{"formula": "Ag8SbP2", "sg": "C2/m", "xc": "r²SCAN", "average distance d_avg from P to the 8 nearest atoms [Å]": 2.623}